{"formula": "thallium bismuth sulfide (TlBiS2)", "sg": "R-3m", "xc": "HSE06+SOC", "S (undoped, 300 K) [μV K⁻¹]": -46, "S (undoped, 600 K) [μV K⁻¹]": -40, "S (undoped, 900 K) [μV K⁻¹]": -39}
{"formula": "BiCuMo2O8", "sg": "P1", "xc": "HSE06+SOC", "Seebeck coefficient along the maximum-conductivity direction at zero doping and T = 900 K [μV K⁻¹]": -476, "Seebeck coefficient S of the undoped material at 900 K along the axis of second-highest conductivity [μV K⁻¹]": -823, "900 K undoped thermopower along the axis of third-highest σ [μV K⁻¹]": -87}
{"formula": "HPd3Tl", "sg": "Pm-3m", "xc": "r²SCAN+SOC", "remark": "The undoped crystal's own electrons and holes change the coefficient by 10 μV/K or more up to 10²¹ per cm³ at 300 K, up to 10²¹ at 600 K and up to 10²¹ at 900 K, and the second set's often at heavier doping and lower temperature too. Those values hang on the overlap, and on giving electrons and holes the same relaxation time. r2SCAN can close a real gap. HSE06 gives these bands no gap", "S (undoped, 300 K) [μV K⁻¹]": 9, "S (undoped, 600 K) [μV K⁻¹]": 17, "S (undoped, 900 K) [μV K⁻¹]": 23}
{"formula": "CaGaGeNSr", "sg": "P21/m", "xc": "r²SCAN+SOC", "remark": "The undoped crystal's own electrons and holes change the coefficient by 10 μV/K or more up to 10¹⁸ per cm³ at 300 K, up to 10¹⁹ at 600 K and up to 10²⁰ at 900 K, and the second set's often at heavier doping and lower temperature too. Those values hang on the gap, and on giving electrons and holes the same relaxation time. r2SCAN usually makes a gap too narrow. HSE06 gives these bands a gap of 0.49 eV", "300 K undoped thermopower along the axis of third-highest σ [μV K⁻¹]": 45, "600 K undoped thermopower along the axis of third-highest σ [μV K⁻¹]": -36, "900 K undoped thermopower along the axis of third-highest σ [μV K⁻¹]": -70}
{"formula": "As2Ba2Mg", "sg": "Cmc21", "xc": "r²SCAN+SOC", "remark": "The undoped crystal's own electrons and holes change the coefficient by 10 μV/K or more up to 10¹⁸ per cm³ at 900 K, and the second set's often at heavier doping and lower temperature too. Those values hang on the gap, and on giving electrons and holes the same relaxation time. r2SCAN usually makes a gap too narrow. HSE06 gives these bands a gap of 1.40 eV", "a-axis Seebeck coefficient αa (undoped, T = 600 K) [μV K⁻¹]": -355, "a-axis Seebeck coefficient αa (undoped, T = 900 K) [μV K⁻¹]": -313, "intrinsic Seebeck coefficient along the b axis at 600 K [μV K⁻¹]": -174, "intrinsic Seebeck coefficient along the b axis at 900 K [μV K⁻¹]": -127, "thermoelectric power of the undoped crystal parallel to the c axis at 600 K [μV K⁻¹]": -338, "thermoelectric power of the undoped crystal parallel to the c axis at 900 K [μV K⁻¹]": -326}
{"formula": "BeCdP4Si2", "sg": "I-4", "xc": "r²SCAN+SOC", "a-axis Seebeck coefficient αa (undoped, T = 900 K) [μV K⁻¹]": -73, "thermoelectric power of the undoped crystal parallel to the c axis at 900 K [μV K⁻¹]": -229}
{"formula": "FeP4Ru", "sg": "P2/m", "xc": "HSE06+SOC", "Seebeck coefficient along the maximum-conductivity direction at zero doping and T = 600 K [μV K⁻¹]": 727, "Seebeck coefficient along the maximum-conductivity direction at zero doping and T = 900 K [μV K⁻¹]": 590, "Seebeck coefficient S of the undoped material at 600 K along the axis of second-highest conductivity [μV K⁻¹]": 85, "Seebeck coefficient S of the undoped material at 900 K along the axis of second-highest conductivity [μV K⁻¹]": -122, "600 K undoped thermopower along the axis of third-highest σ [μV K⁻¹]": 42, "900 K undoped thermopower along the axis of third-highest σ [μV K⁻¹]": -84}
{"formula": "Ag4CdS7Si2", "sg": "Cc", "xc": "r²SCAN+SOC", "S (undoped, 900 K) [μV K⁻¹]": -793}
{"formula": "Zn2TeSe", "sg": "R3m", "xc": "HSE06+SOC", "S (undoped, 600 K) [μV K⁻¹]": -449, "S (undoped, 900 K) [μV K⁻¹]": -332}
{"formula": "Hg5SeTe4", "sg": "R3m", "xc": "r²SCAN+SOC", "remark": "The undoped crystal's own electrons and holes change the coefficient by 10 μV/K or more up to 10¹⁹ per cm³ at 300 K, up to 10²⁰ at 600 K and up to 10²⁰ at 900 K, and the second set's often at heavier doping and lower temperature too. Those values, of which some even have their sign reversed, hang on the overlap, and on giving electrons and holes the same relaxation time. r2SCAN can close a real gap. HSE06 gives these bands no gap", "S (undoped, 600 K) [μV K⁻¹]": -24, "S (undoped, 900 K) [μV K⁻¹]": -20}
{"formula": "AuCa2N", "sg": "Cmcm", "xc": "r²SCAN+SOC", "remark": "The undoped crystal's own electrons and holes change the coefficient by 10 μV/K or more up to 10²⁰ per cm³ at 300 K, up to 10²⁰ at 600 K and up to 10²¹ at 900 K, and the second set's often at heavier doping and lower temperature too. Those values, of which some even have their sign reversed, hang on the overlap, and on giving electrons and holes the same relaxation time. r2SCAN can close a real gap. HSE06 gives these bands no gap", "a-axis Seebeck coefficient αa (undoped, T = 300 K) [μV K⁻¹]": 67, "a-axis Seebeck coefficient αa (undoped, T = 600 K) [μV K⁻¹]": 14, "a-axis Seebeck coefficient αa (undoped, T = 900 K) [μV K⁻¹]": -23, "intrinsic Seebeck coefficient along the b axis at room temperature [μV K⁻¹]": 126, "intrinsic Seebeck coefficient along the b axis at 600 K [μV K⁻¹]": 90, "intrinsic Seebeck coefficient along the b axis at 900 K [μV K⁻¹]": 24}
{"formula": "AlBi2LiRb2", "sg": "Ibam", "xc": "HSE06+SOC", "S (undoped, 300 K) [μV K⁻¹]": -502, "S (undoped, 600 K) [μV K⁻¹]": -208, "S (undoped, 900 K) [μV K⁻¹]": -68}
{"formula": "half-Heusler CuMgSb", "xc": "HSE06+SOC", "S (undoped, 300 K) [μV K⁻¹]": -1, "S (undoped, 600 K) [μV K⁻¹]": -1, "S (undoped, 900 K) [μV K⁻¹]": -1}
{"formula": "Ca5Si3", "sg": "I4/mcm", "xc": "r²SCAN+SOC", "remark": "The undoped crystal's own electrons and holes change the coefficient by 10 μV/K or more up to 10²¹ per cm³ at 300 K, up to 10²¹ at 600 K and up to 10²¹ at 900 K, and the second set's often at heavier doping and lower temperature too. Those values, of which some even have their sign reversed, hang on the overlap, and on giving electrons and holes the same relaxation time. r2SCAN can close a real gap. HSE06 gives these bands no gap", "a-axis Seebeck coefficient αa (undoped, T = 300 K) [μV K⁻¹]": -14, "a-axis Seebeck coefficient αa (undoped, T = 600 K) [μV K⁻¹]": -41, "a-axis Seebeck coefficient αa (undoped, T = 900 K) [μV K⁻¹]": -56, "thermoelectric power of the undoped crystal parallel to the c axis at room temperature [μV K⁻¹]": 60, "thermoelectric power of the undoped crystal parallel to the c axis at 600 K [μV K⁻¹]": 67, "thermoelectric power of the undoped crystal parallel to the c axis at 900 K [μV K⁻¹]": 65}
{"formula": "Ba3Cd2Sb4", "sg": "C2/m", "xc": "HSE06+SOC", "Seebeck coefficient along the maximum-conductivity direction at zero doping and T = 300 K [μV K⁻¹]": -46, "Seebeck coefficient along the maximum-conductivity direction at zero doping and T = 600 K [μV K⁻¹]": -67, "Seebeck coefficient along the maximum-conductivity direction at zero doping and T = 900 K [μV K⁻¹]": -79, "Seebeck coefficient S of the undoped material at room temperature along the axis of second-highest conductivity [μV K⁻¹]": -2, "Seebeck coefficient S of the undoped material at 600 K along the axis of second-highest conductivity [μV K⁻¹]": 41, "Seebeck coefficient S of the undoped material at 900 K along the axis of second-highest conductivity [μV K⁻¹]": 58}
{"formula": "As4CdIn4S", "sg": "R3m", "xc": "HSE06+SOC", "S (undoped, 300 K) [μV K⁻¹]": -450, "S (undoped, 600 K) [μV K⁻¹]": -275, "S (undoped, 900 K) [μV K⁻¹]": -205}
{"formula": "AsIn3Se3", "sg": "Cm", "xc": "r²SCAN+SOC", "remark": "The undoped crystal's own electrons and holes change the coefficient by 10 μV/K or more up to 10¹⁸ per cm³ at 600 K and up to 10¹⁹ at 900 K, and the second set's often at heavier doping and lower temperature too. Those values, of which some even have their sign reversed, hang on the gap, and on giving electrons and holes the same relaxation time. r2SCAN usually makes a gap too narrow. HSE06 gives these bands a gap of 0.91 eV", "300 K undoped thermopower along the axis of third-highest σ [μV K⁻¹]": -738, "600 K undoped thermopower along the axis of third-highest σ [μV K⁻¹]": -380, "900 K undoped thermopower along the axis of third-highest σ [μV K⁻¹]": -274}
{"formula": "P2Sr2Zn", "sg": "Cmc21", "xc": "HSE06+SOC", "S (undoped, 900 K) [μV K⁻¹]": -262}
{"formula": "skippenite (Bi2Se2Te)", "sg": "R-3m", "xc": "HSE06+SOC", "a-axis Seebeck coefficient αa (undoped, T = 300 K) [μV K⁻¹]": -217, "a-axis Seebeck coefficient αa (undoped, T = 600 K) [μV K⁻¹]": -115, "a-axis Seebeck coefficient αa (undoped, T = 900 K) [μV K⁻¹]": -78, "thermoelectric power of the undoped crystal parallel to the c axis at 600 K [μV K⁻¹]": 159, "thermoelectric power of the undoped crystal parallel to the c axis at 900 K [μV K⁻¹]": 225}
{"formula": "tetragonal AuCsI3 perovskite", "xc": "HSE06+SOC", "a-axis Seebeck coefficient αa (undoped, T = 600 K) [μV K⁻¹]": -38, "a-axis Seebeck coefficient αa (undoped, T = 900 K) [μV K⁻¹]": -34, "thermoelectric power of the undoped crystal parallel to the c axis at 600 K [μV K⁻¹]": 754, "thermoelectric power of the undoped crystal parallel to the c axis at 900 K [μV K⁻¹]": 541}
{"formula": "MoO6Sb2", "sg": "P-1", "xc": "r²SCAN+SOC", "Seebeck coefficient along the maximum-conductivity direction at zero doping and T = 900 K [μV K⁻¹]": -301, "Seebeck coefficient S of the undoped material at 900 K along the axis of second-highest conductivity [μV K⁻¹]": -636, "900 K undoped thermopower along the axis of third-highest σ [μV K⁻¹]": 538}
{"formula": "As3Cd2PSi2", "sg": "C2", "xc": "HSE06+SOC", "S (undoped, 900 K) [μV K⁻¹]": -319}
{"formula": "Br2NbSe2", "sg": "P-1", "xc": "r²SCAN+SOC", "remark": "The undoped crystal's own electrons and holes change the coefficient by 10 μV/K or more up to 10¹⁸ per cm³ at 900 K, and the second set's often at heavier doping and lower temperature too. Those values hang on the gap, and on giving electrons and holes the same relaxation time. r2SCAN usually makes a gap too narrow. HSE06 gives these bands a gap of 1.84 eV", "S (undoped, 600 K) [μV K⁻¹]": -300, "S (undoped, 900 K) [μV K⁻¹]": -246}
{"formula": "Ag2HfS6Sc2", "sg": "P-31m", "xc": "r²SCAN+SOC", "remark": "The undoped crystal's own electrons and holes change the coefficient by 10 μV/K or more up to 10¹⁸ per cm³ at 900 K, and the second set's often at heavier doping and lower temperature too. Those values hang on the gap, and on giving electrons and holes the same relaxation time. r2SCAN usually makes a gap too narrow. HSE06 gives these bands a gap of 1.82 eV", "S (undoped, 600 K) [μV K⁻¹]": 118, "S (undoped, 900 K) [μV K⁻¹]": 108}
{"formula": "Bi4Pd4Zr3", "sg": "I-42m", "xc": "r²SCAN+SOC", "remark": "The undoped crystal's own electrons and holes change the coefficient by 10 μV/K or more up to 10¹⁹ per cm³ at 600 K and up to 10²⁰ at 900 K, and the second set's often at heavier doping and lower temperature too. Those values, of which some even have their sign reversed, hang on the gap, and on giving electrons and holes the same relaxation time. HSE06 gives these bands a gap of 0.54 eV", "a-axis Seebeck coefficient αa (undoped, T = 300 K) [μV K⁻¹]": -178, "a-axis Seebeck coefficient αa (undoped, T = 600 K) [μV K⁻¹]": -74, "a-axis Seebeck coefficient αa (undoped, T = 900 K) [μV K⁻¹]": -61, "thermoelectric power of the undoped crystal parallel to the c axis at room temperature [μV K⁻¹]": -554, "thermoelectric power of the undoped crystal parallel to the c axis at 600 K [μV K⁻¹]": -314, "thermoelectric power of the undoped crystal parallel to the c axis at 900 K [μV K⁻¹]": -252}
{"formula": "Ag2In2Se3Te", "sg": "C2", "xc": "r²SCAN+SOC", "remark": "The undoped crystal's own electrons and holes change the coefficient by 10 μV/K or more up to 10¹⁸ per cm³ at 600 K and up to 10¹⁹ at 900 K, and the second set's often at heavier doping and lower temperature too. Those values, of which some even have their sign reversed, hang on the gap, and on giving electrons and holes the same relaxation time. r2SCAN usually makes a gap too narrow. HSE06 gives these bands a gap of 0.85 eV", "Seebeck coefficient along the maximum-conductivity direction at zero doping and T = 300 K [μV K⁻¹]": -415, "Seebeck coefficient along the maximum-conductivity direction at zero doping and T = 600 K [μV K⁻¹]": -249, "Seebeck coefficient along the maximum-conductivity direction at zero doping and T = 900 K [μV K⁻¹]": -174, "Seebeck coefficient S of the undoped material at room temperature along the axis of second-highest conductivity [μV K⁻¹]": -532, "Seebeck coefficient S of the undoped material at 600 K along the axis of second-highest conductivity [μV K⁻¹]": -269, "Seebeck coefficient S of the undoped material at 900 K along the axis of second-highest conductivity [μV K⁻¹]": -187}
{"formula": "AgCdInS3", "sg": "Cm", "xc": "r²SCAN+SOC", "remark": "The undoped crystal's own electrons and holes change the coefficient by 10 μV/K or more up to 10¹⁸ per cm³ at 600 K and up to 10¹⁹ at 900 K, and the second set's often at heavier doping and lower temperature too. Those values, of which some even have their sign reversed, hang on the gap, and on giving electrons and holes the same relaxation time. r2SCAN usually makes a gap too narrow. HSE06 gives these bands a gap of 1.25 eV", "S (undoped, 600 K) [μV K⁻¹]": -322, "S (undoped, 900 K) [μV K⁻¹]": -218}
{"formula": "La6CrO12", "sg": "R-3", "xc": "r²SCAN+SOC", "remark": "The undoped crystal's own electrons and holes change the coefficient by 10 μV/K or more up to 10¹⁹ per cm³ at 900 K, and the second set's often at heavier doping and lower temperature too. Those values hang on the gap, and on giving electrons and holes the same relaxation time. r2SCAN usually makes a gap too narrow. HSE06 gives these bands a gap of 2.03 eV; The holes are so heavy that they may hop rather than move in bands, which the calculation assumes", "a-axis Seebeck coefficient αa (undoped, T = 600 K) [μV K⁻¹]": 736, "a-axis Seebeck coefficient αa (undoped, T = 900 K) [μV K⁻¹]": 539, "thermoelectric power of the undoped crystal parallel to the c axis at 600 K [μV K⁻¹]": 537, "thermoelectric power of the undoped crystal parallel to the c axis at 900 K [μV K⁻¹]": 449}
{"formula": "AsSbSnZn", "sg": "Cc", "xc": "HSE06+SOC", "Seebeck coefficient along the maximum-conductivity direction at zero doping and T = 300 K [μV K⁻¹]": -258, "Seebeck coefficient along the maximum-conductivity direction at zero doping and T = 600 K [μV K⁻¹]": -177, "Seebeck coefficient along the maximum-conductivity direction at zero doping and T = 900 K [μV K⁻¹]": -135, "Seebeck coefficient S of the undoped material at room temperature along the axis of second-highest conductivity [μV K⁻¹]": -591, "Seebeck coefficient S of the undoped material at 600 K along the axis of second-highest conductivity [μV K⁻¹]": -318, "Seebeck coefficient S of the undoped material at 900 K along the axis of second-highest conductivity [μV K⁻¹]": -237}
{"formula": "Sn5SeS4", "sg": "C2/m", "xc": "r²SCAN+SOC", "remark": "The undoped crystal's own electrons and holes change the coefficient by 10 μV/K or more up to 10¹⁹ per cm³ at 300 K, up to 10²⁰ at 600 K and up to 10²⁰ at 900 K, and the second set's often at heavier doping and lower temperature too. Those values, of which some even have their sign reversed, hang on the gap, and on giving electrons and holes the same relaxation time. r2SCAN usually makes a gap too narrow. HSE06 gives these bands a gap of 0.13 eV", "300 K undoped thermopower along the axis of third-highest σ [μV K⁻¹]": -41, "600 K undoped thermopower along the axis of third-highest σ [μV K⁻¹]": -30, "900 K undoped thermopower along the axis of third-highest σ [μV K⁻¹]": -16}
{"formula": "rutile lead dioxide", "xc": "HSE06+SOC", "a-axis Seebeck coefficient αa (undoped, T = 300 K) [μV K⁻¹]": -25, "a-axis Seebeck coefficient αa (undoped, T = 600 K) [μV K⁻¹]": -4, "a-axis Seebeck coefficient αa (undoped, T = 900 K) [μV K⁻¹]": -2, "thermoelectric power of the undoped crystal parallel to the c axis at room temperature [μV K⁻¹]": -115, "thermoelectric power of the undoped crystal parallel to the c axis at 600 K [μV K⁻¹]": -86, "thermoelectric power of the undoped crystal parallel to the c axis at 900 K [μV K⁻¹]": -76}
{"formula": "ZrTe5", "sg": "Cmcm", "xc": "r²SCAN+SOC", "remark": "The undoped crystal's own electrons and holes change the coefficient by 10 μV/K or more up to 10¹⁹ per cm³ at 300 K, up to 10²⁰ at 600 K and up to 10²⁰ at 900 K, and the second set's often at heavier doping and lower temperature too. Those values, of which some even have their sign reversed, hang on the gap, and on giving electrons and holes the same relaxation time. r2SCAN usually makes a gap too narrow. HSE06 gives these bands a gap of 0.07 eV", "S (undoped, 300 K) [μV K⁻¹]": -64, "S (undoped, 600 K) [μV K⁻¹]": -53}